First-principles data

Zr10Pb3Bi3 in P-62m | r2SCAN | unit cell volume (Z = 1): 379.7 Å³
bcc elemental iron in Im-3m | SevenNet-l3i5 (machine-learned potential) | unit cell volume (2 atoms): 22.97 Å³